Computed values

[r²SCAN] FePd5 (Cmmm, orthorhombic), (010)-oriented surface: electron work function = 4.80 eV